DFT results

When La4Si3 [I-43d] is calculated with DFT (PBEsol), the magnetic moment is 0.00 μB/formula unit.
We ran r2SCAN+rVV10 on Sn4As2Se [C2/m] and found that its magnetic moment is 0.00 μB/formula unit.
We ran r2SCAN meta-GGA on Mg3Ga5 [P4/mmm] and found that its magnetic moment is 0.00 μB/formula unit.
We ran r2SCAN meta-GGA on GaCr4S8 [F-43m] and found that its magnetic moment is 11.00 μB/formula unit.
We ran r2SCAN+rVV10 on V5Ge [P42/mmc] (remark: the magnetic order is undecided) and found that its magnetic moment is 0.21 μB/formula unit.
We ran r2SCAN meta-GGA on LiAlO2 [Pna21] and found that its magnetic moment is 0.00 μB/formula unit.
We ran r2SCAN meta-GGA on LaCu2Sn2 [P4/nmm] and found that its magnetic moment is 0.00 μB/formula unit.
We ran r2SCAN meta-GGA on LaFeSi [P4/nmm] and found that its magnetic moment is 0.00 μB/formula unit.
We ran r2SCAN meta-GGA on ScFe4Sn [F-43m] and found that its magnetic moment is 9.96 μB/formula unit.
We ran DFT (PBE) on MgCoPCl [I-4m2] (remark: not the ground state) and found that its magnetic moment is 2.03 μB/formula unit.
When Li2SrNb2O7 [I4/mmm] is calculated with r2SCAN meta-GGA, the magnetic moment is 0.00 μB/formula unit.
When Rb2WF6 [I4/mmm] is calculated with r2SCAN+U (remark: the magnetic order is undecided), the magnetic moment is 2.00 μB/formula unit.
When Ba16LaCu7NpTe7O48 [Cmmm] is calculated with r2SCAN meta-GGA, the magnetic moment is 0.00 μB/formula unit.
When Bi2IrSe4Cl [C2/m] is calculated with optB86b-vdW, the magnetic moment is 0.00 μB/formula unit.
We ran r2SCAN meta-GGA on InAl2F7 [Pmc21] and found that its magnetic moment is 0.00 μB/formula unit.
We ran r2SCAN meta-GGA on alpha-V3S and found that its magnetic moment is 0.00 μB/formula unit.